First-principles data

Q: What does DFT-r2SCAN give for LuFeB4 (Pbam)?
A: The energy above the convex hull is 0.0 meV per atom, the cohesive energy (E_coh) is 6.25 eV atom⁻¹, the total DOS at the Fermi energy is 0.19 per eV per atom, the bare linear specific-heat coefficient γb is 2.64 mJ/(mol K²) and the density is 8.31 g/cm³.

Q: What does DFT-r2SCAN give for La2AuIn8 (P4/mmm)?
A: The energy above the convex hull is 20 meV per atom, the cohesive energy (E_coh) is 3.27 eV atom⁻¹, the total DOS at the Fermi energy is 0.43 per eV per atom, the bare linear specific-heat coefficient γb is 11.2 mJ/(mol K²), the density is 8.04 g/cm³ and the E_form (SOC) is -0.508 eV atom⁻¹.

Q: What does DFT-r2SCAN give for Ti10PdSb5 (I422)?
A: The energy above the convex hull is 0.0 meV per atom, the cohesive energy (E_coh) is 4.56 eV atom⁻¹, the total DOS at the Fermi energy is 0.60 per eV per atom, the bare linear specific-heat coefficient γb is 22.7 mJ/(mol K²), the density is 6.84 g/cm³ and the E_form (SOC) is -0.584 eV atom⁻¹.

Q: What does r2SCAN+rVV10 give for SrYAgTe2S (Cmcm)?
A: The heat capacity at 50 K and constant volume is 69.0 J/(mol K), the heat capacity at 100 K and constant volume is 115.2 J/(mol K), the heat capacity at 200 K and constant volume is 139.2 J/(mol K), the heat capacity at 298 K and constant volume is 144.6 J/(mol K), the heat capacity at 600 K and constant volume is 148.2 J/(mol K) and the heat capacity at 1000 K and constant volume is 149.4 J/(mol K).

Task: estimate the DFT-r2SCAN result for CrFe2Rh (I4/mmm).
Answer: energy above the convex hull 102 meV per atom, cohesive energy (E_coh) 4.61 eV atom⁻¹, total DOS at the Fermi energy 0.75 per eV per atom, bare linear specific-heat coefficient γb 7.08 mJ/(mol K²) and density 8.53 g/cm³

Task: estimate the DFT-r2SCAN result for CuNbTe2 (P21/m).
Answer: energy above the convex hull 24 meV per atom, cohesive energy (E_coh) 4.12 eV atom⁻¹, total DOS at the Fermi energy 0.34 per eV per atom, bare linear specific-heat coefficient γb 3.20 mJ/(mol K²), density 7.53 g/cm³ and E_form (SOC) -0.392 eV atom⁻¹

Task: estimate the DFT-r2SCAN result for Ca2Au4ZnSn3 (P-4m2).
Answer: energy above the convex hull 47 meV per atom, cohesive energy (E_coh) 3.42 eV atom⁻¹, total DOS at the Fermi energy 0.39 per eV per atom, bare linear specific-heat coefficient γb 9.3 mJ/(mol K²), density 9.30 g/cm³ and E_form (SOC) -0.521 eV atom⁻¹

Task: estimate the DFT-r2SCAN result for ScHf2Zn9 (R-3m).
Answer: energy above the convex hull 3 meV per atom, cohesive energy (E_coh) 2.78 eV atom⁻¹, total DOS at the Fermi energy 0.47 per eV per atom, bare linear specific-heat coefficient γb 13.4 mJ/(mol K²), density 8.67 g/cm³ and E_form (SOC) -0.280 eV atom⁻¹

Task: estimate the r2SCAN+rVV10 result for a-Si72C28 (at.%, mass density 2.301 g cm⁻³) (remark: a learned potential made the glass).
Answer: vibrational entropy at room temperature 1.88 k_B per atom and vibrational zero-point energy 77.5 meV per atom

Q: What does r2SCAN+DMFT at 600 K with a fixed double counting give for TiVMnC (I4mm) (double counting: fixed, bands: r2scan, kelvin: 600)?
A: The spectral weight on magnetic ions normalised to the total at the poorer edge of the DMFT energy gap, assigned 0 if there is no gap or a broad band sets it is 0.00 % and the electronic heat capacity coefficient by DMFT is 2.0 mJ/(mol K²).

Task: estimate the r2SCAN+rVV10 result for AuGeSe3 (C2/m).
Answer: energy above the convex hull 80 meV per atom, cohesive energy (E_coh) 3.33 eV atom⁻¹, total DOS at the Fermi energy 0.39 per eV per atom, bare linear specific-heat coefficient γb 4.60 mJ/(mol K²), density 6.66 g/cm³ and E_form (SOC) -0.133 eV atom⁻¹

Q: What does DFT-r2SCAN give for NiIr2F9 (P321)?
A: The energy above the convex hull is 58 meV per atom, the cohesive energy (E_coh) is 3.95 eV atom⁻¹, the total DOS at the Fermi energy is 0.30 per eV per atom, the bare linear specific-heat coefficient γb is 8.4 mJ/(mol K²), the density is 6.66 g/cm³ and the E_form (SOC) is -1.750 eV atom⁻¹.

Q: What does PBEsol+DMFT give for ScAu2NiB (P4/mmm)?
A: The electronic specific heat coefficient Cel/T is 6.765 mJ/(mol K²).

Task: estimate the DFT-r2SCAN result for RbBe2PH2 (Cmcm).
Answer: heat capacity at 50 K and constant volume 24.6 J/(mol K), heat capacity at 100 K and constant volume 40.8 J/(mol K), heat capacity at 200 K and constant volume 67.8 J/(mol K), heat capacity at 298 K and constant volume 87.6 J/(mol K), heat capacity at 600 K and constant volume 121.2 J/(mol K) and heat capacity at 1000 K and constant volume 136.8 J/(mol K)

Task: estimate the DFT-r2SCAN result for TaVW4 (P4/mmm).
Answer: energy above the convex hull 15 meV per atom, cohesive energy (E_coh) 7.51 eV atom⁻¹, total DOS at the Fermi energy 0.40 per eV per atom, bare linear specific-heat coefficient γb 5.64 mJ/(mol K²), density 17.03 g/cm³ and E_form (SOC) -0.084 eV atom⁻¹

Q: What does DFT-r2SCAN give for CsCl-type ruthenium monoaluminide (RuAl)?
A: The mean linear expansion coefficient α at room temperature is 7.667 ×10⁻⁶ K⁻¹, the Grüneisen γ(300 K) is 1.813, the isobaric heat capacity at room temperature is 45.80 J/(mol K) and the absolute entropy at 298.15 K is 50.20 J/(mol K).

Task: estimate the PBEsol+DMFT result for ZrVSn (I4/mmm).
Answer: electronic specific heat coefficient Cel/T 6.522 mJ/(mol K²)

Q: What does DFT-r2SCAN give for La4Cu (I4/m)?
A: The energy above the convex hull is 5 meV per atom, the cohesive energy (E_coh) is 3.99 eV atom⁻¹, the total DOS at the Fermi energy is 1.00 per eV per atom, the bare linear specific-heat coefficient γb is 11.80 mJ/(mol K²) and the density is 6.29 g/cm³.

Q: What does r2SCAN, harmonic give for Dy2Mn2BeB7 (Pmc21)?
A: The edge wavenumber ratio ν_high/ν_low for the first gap in the r2SCAN lattice vibration spectrum (1 in the absence of a gap) is 1.05, the zero-point energy (r2SCAN) is 86.4 meV per atom and the harmonic vibrational entropy at 298 K from r2SCAN is 168 J/(mol K).

Task: estimate the PBEsol+DMFT result for body-centered cubic titanium (Ti).
Answer: electronic specific heat coefficient Cel/T 6.454 mJ/(mol K²)
In experiments on Ti (hcp, P63/mmc), the Sommerfeld coefficient is 3.35 mJ/(mol K²) (specific heat).

Task: estimate the DFT-r2SCAN result for YMg4Ga2 (P42/mnm).
Answer: energy above the convex hull 46 meV per atom, cohesive energy (E_coh) 2.66 eV atom⁻¹, total DOS at the Fermi energy 0.44 per eV per atom, bare linear specific-heat coefficient γb 7.28 mJ/(mol K²) and density 3.59 g/cm³

Q: What does DFT-r2SCAN give for ZrCoNi4 (F-43m)?
A: The energy above the convex hull is 29 meV per atom, the cohesive energy (E_coh) is 5.12 eV atom⁻¹, the total DOS at the Fermi energy is 0.62 per eV per atom, the bare linear specific-heat coefficient γb is 8.76 mJ/(mol K²) and the density is 8.61 g/cm³.

Q: What does DFT-r2SCAN give for Mg7Rh (R-3m)?
A: The energy above the convex hull is 90 meV per atom, the cohesive energy (E_coh) is 2.29 eV atom⁻¹, the total DOS at the Fermi energy is 0.37 per eV per atom, the bare linear specific-heat coefficient γb is 6.96 mJ/(mol K²) and the density is 2.90 g/cm³.

Q: What does PBEsol+DMFT give for the Ir2NiO6(001) surface (P42/mnm) (film thickness 9.2 Å)?
A: The electronic specific heat coefficient Cel/T is 40.635 mJ/(mol K²).

Task: estimate the DFT-r2SCAN result for NbPd2Au (Pm).
Answer: energy above the convex hull 25 meV per atom, cohesive energy (E_coh) 4.86 eV atom⁻¹, total DOS at the Fermi energy 0.57 per eV per atom, bare linear specific-heat coefficient γb 5.32 mJ/(mol K²), density 13.09 g/cm³ and E_form (SOC) -0.356 eV atom⁻¹

Q: What does PBEsol+DMFT give for Hf3Ni2Si3Ge (Cm)?
A: The electronic specific heat coefficient Cel/T is 6.606 mJ/(mol K²).

Q: What does PBEsol+DMFT give for Ga4Fe4C (I4/mmm)?
A: The electronic specific heat coefficient Cel/T is 44.154 mJ/(mol K²).

Task: estimate the PBEsol+DMFT result for BaRuP (P4/nmm).
Answer: electronic specific heat coefficient Cel/T 4.863 mJ/(mol K²)

Task: estimate the DFT-r2SCAN result for Mg2V2O7 (C2/c).
Answer: heat capacity at 50 K and constant volume 29 J/(mol K), heat capacity at 100 K and constant volume 78 J/(mol K), heat capacity at 200 K and constant volume 154 J/(mol K), heat capacity at 298 K and constant volume 196 J/(mol K), heat capacity at 600 K and constant volume 246 J/(mol K) and heat capacity at 1000 K and constant volume 263 J/(mol K)
When Mg2V2O7 (phase not stated) is measured, the heat capacity is 48.63 cal/(mol K) (298 K).

Task: estimate the DFT-r2SCAN result for La3Rh3Ga (Cmcm).
Answer: energy above the convex hull 39 meV per atom, cohesive energy (E_coh) 5.23 eV atom⁻¹, total DOS at the Fermi energy 0.47 per eV per atom, bare linear specific-heat coefficient γb 7.77 mJ/(mol K²) and density 8.32 g/cm³

Q: What does DFT-r2SCAN give for TiCoGe2 (Pbam)?
A: The energy above the convex hull is 32 meV per atom, the cohesive energy (E_coh) is 4.69 eV atom⁻¹, the total DOS at the Fermi energy is 0.56 per eV per atom, the bare linear specific-heat coefficient γb is 5.32 mJ/(mol K²) and the density is 7.55 g/cm³.

Q: What does DFT-r2SCAN give for Na4P2S6 (sodium hexathiohypodiphosphate) (C2/m)?
A: The heat capacity at 50 K and constant volume is 71 J/(mol K), the heat capacity at 100 K and constant volume is 160 J/(mol K), the heat capacity at 200 K and constant volume is 233 J/(mol K), the heat capacity at 298 K and constant volume is 263 J/(mol K), the heat capacity at 600 K and constant volume is 288 J/(mol K) and the heat capacity at 1000 K and constant volume is 295 J/(mol K).